{"formula": "RhGeS", "sg": "P2_1", "xc": "r2SCAN with spin–orbit coupling", "valence-band spin splitting Δv [meV]": 70, "conduction band spin-splitting energy [meV]": 0.00, "SOC-induced spin-splitting parameter α (conduction band) [eV Å]": 0.12}